Calculated properties

an YPt₃ contact on germanium(110) was studied in r2SCAN with HSE06 band edges (remark: this method failed its lab check), where its electron Schottky barrier equals 0.56 eV and its hole Schottky barrier equals 0.10 eV.
P4/mmm TaRu(110) on I-42d AgGaS2(110) was studied in r2SCAN+rVV10 with HSE06 band edges (remark: this method failed a lab check: a barrier's change between two metals on one substrate), where its electron Schottky barrier equals 0.389 eV and its hole Schottky barrier equals 1.88 eV.
P-6m2 MoP(10-11) on P4mm BaTiO3(100) was studied in r2SCAN+rVV10 with HSE06 band edges (remark: this method failed a lab check: a barrier's change between two metals on one substrate), where its electron Schottky barrier equals 0.30 eV and its hole Schottky barrier equals 2.98 eV.
Within r2SCAN with HSE06 band edges, a silver contact on gallium arsenide (110) (remark: this method failed a lab check: a barrier's change between two contacts on one III–V crystal; this method failed a lab check: a barrier's change between two nitrides or other such compounds on Si or Ge) is found to have an electron Schottky barrier of 0.726 eV and a hole Schottky barrier of 0.500 eV. In the lab, Ag on GaAs shows a Schottky barrier for electrons of 0.88 eV (n-type, typical value) and a Schottky barrier for holes of 0.63 eV (300 K).
Ba on Si(001) was studied in r2SCAN with HSE06 band edges, where its electron Schottky barrier equals 0.0707 eV and its hole Schottky barrier equals 1.05 eV.
Within r2SCAN+rVV10 with HSE06 band edges, a Cu₆Sn₅(001) contact on phosphorus(010) (remark: this method failed a lab check: a barrier's change between two metals on one substrate) is found to have an electron Schottky barrier of 0.27 eV and a hole Schottky barrier of 0.12 eV.
a tetragonal molybdenum dioxide (100) contact on monoclinic zirconia(110) was studied in r2SCAN+rVV10 with HSE06 band edges (remark: this method failed a lab check: a barrier's change between two metals on one substrate), where its electron Schottky barrier equals 2.75 eV and its hole Schottky barrier equals 2.45 eV.
a zirconium silicon selenide (001) contact on cubic hafnium oxide (111) was studied in r2SCAN+rVV10 with HSE06 band edges (remark: this method failed a lab check: a barrier's change between two metals on one substrate), where its electron Schottky barrier equals 2.44 eV and its hole Schottky barrier equals 2.99 eV.
PdGe on AlAs(001) was studied in r2SCAN with HSE06 band edges (remark: this method failed a lab check: a barrier's change between two contacts on one III–V crystal; this method failed a lab check: a barrier's change between two nitrides or other such compounds on Si or Ge), where its electron Schottky barrier equals 0.94 eV and its hole Schottky barrier equals 1.06 eV.
Pd(111) on TiO2-ended BaTiO3(001) (cubic perovskite structure) was studied in r2SCAN+rVV10 with HSE06 band edges, where its electron Schottky barrier equals 0.499 eV.
Within r2SCAN+rVV10 with HSE06 band edges, P6222 NbGe2(10-10) on R-3m B(11-20), fit 2 (remark: this method failed a lab check: a barrier's change between two metals on one substrate) is found to have an electron Schottky barrier of 1.95 eV and a hole Schottky barrier of 0.0978 eV.
amorphous Al0.9Nb0.1O1.6 on 4H-SiC was studied in r2SCAN with hybrid band edges (remark: a learned potential made the glass; this method failed a lab check: barrier for electrons), where its conduction band offset (CBO, the insulator relative to the semiconductor) equals 0.729 eV.